Crystal & Space group & Functional & Remark & Result \\
\hline
Ba2NdMoO6 & C2/m & r²SCAN+U & - & unit cell volume 313.0 Å³; number of formula units Z 2; volume per atom 15.65 Å³ \\
TaNiSi & P-62m, no. 189 & DFT (r2SCAN) & - & unit cell volume 120.0 Å³; number of atoms in the cell 9 \\
SrMnCoAs2 & F222, no. 22 & DFT-PBEsol & - & unit cell volume 356.2 Å³; number of atoms in the cell 20 \\
Li2MgSnSe3S & P1 & N12 & - & unit cell volume (Z = 1) 195.2 Å³ \\
Mg2NiO3 & P-3m1, no. 164 & r²SCAN+U & - & unit cell volume (Z = 1) 55.44 Å³ \\
vanadium dioxychloride & P4/n, no. 85 & r²SCAN+rVV10 & - & unit cell volume 562.2 Å³; number of atoms in the cell 32 \\
Zn4AlGaO7 & P6_3/mmc, no. 194 & MACE-MPA-0+D3(BJ) (machine-learned potential) & - & unit cell volume 292.5 Å³; number of atoms in the cell 26; volume per atom 11.25 Å³ \\
niobium(II) oxide & Pm-3m, no. 221 & DFT-PBEsol & - & unit cell volume 73.62 Å³; number of formula units Z 3; volume per atom 12.27 Å³ \\
Y2W2O7 & C2/m, no. 12 & r²SCAN+U & - & unit cell volume 547.4 Å³; number of formula units Z 4; volume per atom 12.44 Å³ \\
Ce2STeH2 & P-3m1, no. 164 & DFT-PBEsol & - & unit cell volume 107.6 Å³; number of atoms in the cell 6; volume per atom 17.94 Å³ \\
GaAlSbAs & R3m, no. 160 & DFT (LDA) & - & unit cell volume (hexagonal axes) 301.1 Å³; number of atoms in the cell 12; volume per atom 25.09 Å³ \\
TiNbCu & P4/nmm & PET-OMat-S (machine-learned potential) & - & unit cell volume 94.36 Å³; number of formula units Z 2; volume per atom 15.73 Å³ \\
NbMoRh2Al4 & P-4m2, no. 115 & DFT-PBEsol & - & unit cell volume (Z = 1) 118.3 Å³ \\
B2 FeRh & Pm-3m & DFT-PBE & - & unit cell volume 27.15 Å³; number of atoms in the cell 2 \\
Cd3HgS4 & Amm2, no. 38 & DFT (r2SCAN) & doubtful & unit cell volume 430.8 Å³; number of formula units Z 2 \\
Zr3AuN & Cmcm, no. 63 & DFT (r2SCAN) & - & unit cell volume 351.4 Å³; number of formula units Z 4; volume per atom 17.57 Å³ \\
carborundum & P6_3/mmc, no. 194 & non-SCC DFTB (tight binding) & - & unit cell volume 46.02 Å³; number of atoms in the cell 4 \\
B2 NiAl & Pm-3m & CHGNet 0.3.0 (machine-learned potential) & - & unit cell volume 24.04 Å³; number of atoms in the cell 2 \\
RhSn4 & I4_1/acd, no. 142 & DFT (r2SCAN) & - & unit cell volume (40 atoms) 932.9 Å³ \\
MoPI & P-6m2, no. 187 & rev-vdW-DF2 & - & unit cell volume (6 atoms) 146.2 Å³ \\
scandium oxyiodide & C2/m, no. 12 & rVV10 & - & unit cell volume 544.5 Å³; number of formula units Z 8; volume per atom 22.69 Å³ \\
CoAu2Sn4 & P-1, no. 2 & DFT-PBEsol & - & unit cell volume (7 atoms) 147.7 Å³; volume per atom 21.10 Å³ \\
Cu3TiTe4 & P-43m, no. 215 & r²SCAN+rVV10 & - & unit cell volume 201.4 Å³; number of atoms in the cell 8 \\
indium digermanate & P2_1/c, no. 14 & DFT-PBEsol & - & unit cell volume 283.0 Å³; number of formula units Z 2 \\
Ni2MnGa & Fm-3m, no. 225 & DFT-PBEsol & - & unit cell volume 186.3 Å³; number of formula units Z 4 \\
Cs3In2Sb2 & Immm, no. 71 & r²SCAN+rVV10 & - & unit cell volume (Z = 2) 622.2 Å³; volume per atom 44.44 Å³ \\
PbCd2S3 & P3m1, no. 156 & hybrid DFT (HSE06) & - & unit cell volume (Z = 1) 171.2 Å³; volume per atom 28.54 Å³ \\
MoRu2Cu & I4/mmm, no. 139 & optB86b-vdW & - & unit cell volume 109.2 Å³; number of formula units Z 2 \\
Ga3AsO6 & P-3 & r²SCAN+D4 & - & unit cell volume 454.0 Å³; number of atoms in the cell 40 \\
La2NiGa & P4/mmm, no. 123 & hybrid DFT (HSE06) & - & unit cell volume (Z = 1) 98.41 Å³; volume per atom 24.60 Å³ \\
ReFeNi & P3m1, no. 156 & hybrid DFT (HSE06) & not the ground state; doubtful & unit cell volume 39.42 Å³; number of atoms in the cell 3 \\
MgHfGa2 & P4/mmm, no. 123 & LAK & - & unit cell volume 71.94 Å³; number of formula units Z 1; volume per atom 17.98 Å³ \\